Simulation summary

Calculations on CrVW2O8 (Cmmm) with r²SCAN+U yield a hole effective density of states (Nv) at 300 K of 3e+19 per cm³, a VB1–VB2 splitting in the spin channel of the VBM of 0.75 eV and an energy spacing ΔE between the α- and β-spin valence-band tops of 1.85 eV.
With r²SCAN+U, we obtain for SmMnTeO6 (Cc) a hole effective density of states (Nv) at 300 K of 1.4e+20 per cm³, a VB1–VB2 splitting in the spin channel of the VBM of 0.00 eV and an energy spacing ΔE between the α- and β-spin valence-band tops of 1.68 eV.